Calculated properties

C$_{12}$H$_{7}$N$_{3}$OS [Cc, #9] | r2SCAN+rVV10 | energy above the hull (EAH): 303 meV/atom | atomization energy per atom: 5.34 eV atom⁻¹ | density: 1.52 g/cm³
La$_{2}$PTe [R3m, #160] | r2SCAN+rVV10 | N(E$_{F}$): 0.69 per eV per atom